Simulation summary

Crystal	Symmetry	Case	Functional	Remark	Result
Rb2ZrI4Br2	I4/mmm	-	DFT-HSE06	-	calculated band gap 2.65 eV
amorphous W50B27Ta15Si8	-	-	DFT-r2SCAN	a learned potential made the glass; this method failed its lab check	total thermal conductivity (600 K) 8.84 W/(m K)
Zr3Sn4Sb2	C2	-	DFT-r2SCAN	-	states at the Fermi level per eV per atom of its element (Zr 4d) 0.52; states at the Fermi level per eV per atom of its element (Sn 5s) 0.037; states at the Fermi level per eV per atom of its element (Sn 5p) 0.18; states at the Fermi level per eV per atom of its element (Sb 5s) 0.035; states at the Fermi level per eV per atom of its element (Sb 5p) 0.15
Ca2 Cu1 Si3	Fmmm, #69	-	DFT-r2SCAN	-	energy of formation -0.57 eV per atom
AuAlS2	P2/c	-	N12	-	volume 18.1 Å³ per atom
O7 Sn1 Ti3	P21/m, #11	-	DFT-r2SCAN	-	nearest neighbours (Ti–O) 1.76 Å; nearest neighbours (Sn–O) 2.14 Å
Al4 La1 Pt1	Cmcm, #63	-	DFT-r2SCAN	-	volume 19.6 Å³ per atom
As2 Se2 Te1	R3m, #160	electrons	HSE06 with spin–orbit coupling	-	highest power factor over relaxation time (300 K) 21 ×10¹⁰ W/(m K² s); highest power factor over relaxation time (600 K) 62 ×10¹⁰ W/(m K² s); highest power factor over relaxation time (900 K) 110 ×10¹⁰ W/(m K² s)